Simulation summary

Q: What does r2SCAN meta-GGA give for Fe3MnHf4 (P4/mmm, tetragonal)?
A: The density of states within about 0.4 eV of the Fermi level is 1.009 states/eV per atom, the spin polarisation near the Fermi level is -42.33 % and the largest spin moment on one atom is 2.802 μB.

Task: estimate the r2SCAN+U result for Ni3Tl2F8 (C2/m, monoclinic).
Answer: field gradient Vzz (Tl) -11.1 ×10²¹ V/m² and field gradient's asymmetry (Tl) 0.16

Task: estimate the r2SCAN+rVV10 result for melt-quenched amorphous GeSbTe2 (remark: a learned potential made the glass; this method failed its lab check; its conductivities tend to be low).
Answer: Allen-Feldman thermal conductivity (100 K) 0.151 W/(m K), Allen-Feldman thermal conductivity (150 K) 0.157 W/(m K), Allen-Feldman thermal conductivity (200 K) 0.159 W/(m K), Allen-Feldman thermal conductivity (250 K) 0.160 W/(m K), Allen-Feldman thermal conductivity (400 K) 0.161 W/(m K) and Allen-Feldman thermal conductivity (500 K) 0.162 W/(m K)

Q: What does r2SCAN meta-GGA give for Pt3Co3Ti2 (Pmmm, orthorhombic)?
A: The states at Fermi level with spin-orbit coupling is 0.30 per eV per atom and the cohesive energy with spin-orbit coupling is 5.45 eV/atom.

Task: estimate the rev-vdW-DF2 result for a 2D sheet of Sb2STe2 (P2/m, monoclinic) (2L) (remark: doubtful: differences from other cells or methods may come from unequal k-meshes, smearings or other settings).
Answer: cleavage energy 0.3 J/m2

Task: estimate the r2SCAN with spin–orbit coupling result for AlKCs2As2 (Ibam, orthorhombic).
Answer: valence spin splitting 0.00 meV, valence spin splitting coefficient α 0.00 eV Å, conduction spin splitting 0.00 meV and conduction spin splitting coefficient α 0.00 eV Å

Q: What does r2SCAN+U shifted to the HSE06 gap give for FeBaF6 (I4/mmm, tetragonal)?
A: The refractive index at long wavelengths is 1.55, the electronic permittivity is 2.40, the refractive index at 589 nm is 1.99, the birefringence at long wavelengths is 0.036, the birefringence at 589 nm is 0.573 and the onset of direct absorption at 1 per μm is 2.00 eV.

Q: What does r2SCAN+U give for NbGaI8(110) (C2/m, monoclinic)?
A: The surface energy is 0.0 J/m2.

Q: What does r2SCAN meta-GGA give for Pm2PrCe3N6 (C2/m, monoclinic)?
A: The electrons per atom (filled shells, Pm 5d) is 1.5, the band centre from the Fermi level (filled shells, Pm 5d) is -2.67 eV, the electrons per atom (filled shells, N 2p) is 4.0 and the band centre from the Fermi level (filled shells, N 2p) is -2.77 eV.

Q: What does r2SCAN+rVV10 give for RbPt2Te3 (R-3m)?
A: The bulk modulus is 29 GPa.

Task: estimate the r2SCAN meta-GGA result for monoclinic WO3 (P21/c) (at 600 K).
Answer: lattice thermal conductivity 3.9 W/(m K), isotopically pure lattice thermal conductivity 3.9 W/(m K), lattice thermal conductivity in 100 nm grains 3.6 W/(m K), lattice thermal diffusivity 1.4 mm²/s, isochoric heat capacity 2.79 MJ/(m³ K) and heat capacity weighted anharmonic linewidth percent of frequency 4.1

Q: What does r2SCAN meta-GGA give for SrPdAg3 (P21/m)?
A: The interband ε2 (0.5 eV) is 72, the interband ε2 (0.75 eV) is 46, the interband ε2 (1 eV) is 40, the interband ε2 (1.25 eV) is 25, the interband ε2 (1.5 eV) is 17 and the interband ε2 (2 eV) is 8.3.

Q: What does r2SCAN meta-GGA give for NbRuO4 (I4_1md, tetragonal)?
A: The Curie temperature is 101 K, the mean field temperature is 186 K and the Curie Weiss temperature is 186 K.

Q: What does optB88-vdW give for Pb3Se2Te (Imm2, orthorhombic) (constrained to the Hg3Se2Te lattice) (remark: without LO-TO splitting)?
A: The highest zone-center phonon is 161 cm-1.

Q: What does r2SCAN meta-GGA give for AlZnMn4C2 (P-6m2, hexagonal)?
A: The field gradient Vzz (Zn) is -5.99 ×10²¹ V/m², the field gradient's asymmetry (Zn) is 0.00, the quadrupole coupling size (Zn) is 17.7 MHz, the highest NQR line (Zn) is 5.30 MHz, the field gradient Vzz (Al) is -2.65 ×10²¹ V/m² and the field gradient's asymmetry (Al) is 0.00.

Q: What does r2SCAN meta-GGA give for AuAgHf (I4mm, tetragonal)?
A: The wavelength (dip in reflectance) is 670 nm and the reflectance (dip in reflectance) is 46 %.

Q: What does r2SCAN+rVV10 with HSE06 band edges give for the fluorine self-interstitial (F_i) in Te2O3F2 (P-1, triclinic) (under the most favorable growth conditions for the defect)?
A: The formation energy with Fermi level at valence band top (charge +1) is -0.48 eV and the formation energy with Fermi level at valence band top (charge -1) is 3.56 eV.

Q: What does r2SCAN meta-GGA give for CoAcO3 (Pm-3m, cubic)?
A: The density is 9.36 g/cm³.

Task: estimate the diffusion Monte Carlo on cohesion (with LDA's fixed nodes) result for Be4SiC3 (I-4m2, tetragonal).
Answer: cohesive energy by diffusion Monte Carlo 5.30 eV per atom

Task: estimate the DFT-LDA result for Y3CuSe6 (P-1) (+2% uniaxial strain along [001]).
Answer: volume 23 Å³/atom

Q: What does r2SCAN meta-GGA give for PtNi3Tl2S6 (P-3m1, trigonal)?
A: The field gradient Vzz (Tl) is -17.9 ×10²¹ V/m², the field gradient's asymmetry (Tl) is 0.00, the field gradient Vzz (Ni) is -8.03 ×10²¹ V/m², the field gradient's asymmetry (Ni) is 0.08, the quadrupole coupling size (Ni) is 31.4 MHz and the highest NQR line (Ni) is 15.7 MHz.

Q: What does optPBE-vdW give for GeO2 (I4/m)?
A: The electron effective mass is 0.33 m_e.

Q: What does r2SCAN+rVV10 give for PtLa6Se3S2 (C2/m, monoclinic)?
A: The interband ε2 (0.5 eV) is 55, the interband ε2 (0.75 eV) is 29, the interband ε2 (1 eV) is 22, the interband ε2 (1.25 eV) is 13, the interband ε2 (1.5 eV) is 7.4 and the interband ε2 (2 eV) is 3.2.

Task: estimate the r2SCAN+D3(BJ) result for As2O3 (R3m).
Answer: hole mass (harmonic mean over directions) 1.168 m_e